| Crystal | Space group | lab value | Method | Result |
|---|---|---|---|---|
| TaIrSn | F-43m, #216 | - | r²SCAN | calculated density 13.75 g/cm^3; signed distance to the hull of all other phases (positive above) -182 meV per atom; cohesive energy 6.73 eV per atom |
| chalcopyrite ZnSiP2 | - | density 3.39 g/cm³ (X-ray) | r²SCAN+rVV10 | calculated density 3.44 g/cm^3; signed distance to the hull of all other phases (positive above) -161 meV per atom; cohesive energy 3.79 eV per atom |
| Rh8P3 | Pm-3m, #221 | - | r²SCAN | calculated density 9.46 g/cm^3; signed distance to the hull of all other phases (positive above) 239 meV per atom; cohesive energy 5.33 eV per atom; density of states at the Fermi level 0.74 per eV per atom |
| ordered NiSb1.5As1.5 | R-3, #148 | - | r²SCAN | calculated density 6.97 g/cm^3; signed distance to the hull of all other phases (positive above) 49 meV per atom; cohesive energy 3.34 eV per atom; density of states at the Fermi level 0.55 per eV per atom |